r²SCAN predicts that HfGeO$_4$ (P$\bar{4}$m2) has a unit cell volume (6 atoms) of 62.73 Å³.

PET-OMat-S+D3(BJ) (machine-learned potential) gives Hf$_2$P$_2$S (P$\bar{3}$m1) a unit cell volume (5 atoms) of 87.64 Å³ and a volume per atom of 17.53 Å³.